## Ti2HfO6 (#12)
r²SCAN results
energy separation ΔE to the next valence band: 0.20 eV

## ZrMn3Rb4O2F10 (#123)
r2SCAN+rVV10 results
E_form: -3.12 eV per atom

## Au4Pd5Ti (#12)
r²SCAN results
interband ε2 at 0.5 eV: 65
interband ε2 at 0.75 eV: 66
interband ε2 at 1 eV: 70
interband ε2 at 1.25 eV: 56
interband ε2 at 1.5 eV: 44
interband ε2 at 2 eV: 23

## Os2SrRb2O7 (#139)
HSE06 results
theoretical electronic band gap: 1.99 eV

## Ce5SrP6 (#12)
r2SCAN+rVV10 results
mean atoms-in-molecules (AIM) basin volume for Sr: 18.6 Å3
mean atoms-in-molecules (AIM) basin volume for Ce: 21.0 Å3
mean atoms-in-molecules (AIM) basin volume for P: 31.5 Å3

## Ag3SbS4(001) slab (#121)
r²SCAN results
surface ionisation energy: 5.63 eV

## Y5N (#166)
r²SCAN results
mass density: 4.67 g/cm3

## TiNb7Si8O32 (I-42m)
r²SCAN results
shear modulus: 97 GPa
tensile modulus: 254 GPa

## C32H34B2N4O4 (P-1)
r2SCAN with spin–orbit coupling results
energy separation of the spin-split valence bands: 0.00 meV
valence-band spin-splitting constant: 0.00 eV Å
conduction-electron spin splitting: 0.00 meV
conduction-band spin-splitting constant α: 0.00 eV Å

## CrVGeC (#164)
r²SCAN results
main component Vzz of the EFG tensor at V: -1.28 ×10²¹ V/m²
quadrupole asymmetry parameter for vanadium: 0.00
magnitude of e²qQ/h at the V site: 1.60 MHz
V NQR frequency ν_NQR (highest line): 0.344 MHz
main component Vzz of the EFG tensor at Cr: 0.26 ×10²¹ V/m²
quadrupole asymmetry parameter for chromium: 0.00

## wurtzite aluminum arsenide (#186), p-type carriers
r2SCAN with spin–orbit coupling results
peak τ-scaled power factor σS²/τ at 300 K under the constraint abs(S) ≥ 100 μV K⁻¹: 5.3 ×10¹⁰ W/(m K² s)
peak τ-scaled power factor σS²/τ at 600 K under the constraint abs(S) ≥ 100 μV K⁻¹: 18 ×10¹⁰ W/(m K² s)

## AlCo9La2 (#65)
r²SCAN results
main component Vzz of the EFG tensor at La: 10.3 ×10²¹ V/m²
quadrupole asymmetry parameter for lanthanum: 0.83
magnitude of e²qQ/h at the La site: 51.3 MHz
La NQR frequency ν_NQR (highest line): 10.2 MHz
main component Vzz of the EFG tensor at Al: -2.21 ×10²¹ V/m²
quadrupole asymmetry parameter for aluminum: 0.27